With r2SCAN+rVV10, we obtain for Pm-3m YAg(111) on P63/mmc InSe(0001), fit 2 (remark: this method failed a lab check: work of separation) a work of separation of 2.16 J/m².

Calculations on Cr(110) [Im-3m]/ScB12(110) [Fm-3m] with r2SCAN+rVV10 yield a work of separation of 4.69 J/m², a shortest distance across of 2.06 Å and a contact potential of -0.75 eV.

Calculations on ZnGeP2(110) [I-42d]/CeO2(110) [Fm-3m] with r2SCAN+rVV10 yield a work of separation of 1.40 J/m², a shortest distance across of 1.82 Å and an interface dipole of 2.19 eV.

With r2SCAN+rVV10, we obtain for K2PdCl6(111) [Fm-3m]/InS(101) [Pnnm] a work of separation of 0.375 J/m², a shortest distance across of 2.70 Å and an interface dipole of 0.302 eV.